formula & space group & method & result \\
\hline
K3WP3 & Cmce & r2SCAN+rVV10 & unit-cell volume (Z = 8) 1644 Å³; volume per atom 29.36 Å³ \\
BaAuBi & P63/mmc & PET-OMAD-S (machine-learned potential) & unit cell volume 190.7 Å³; number of atoms in the cell 6 \\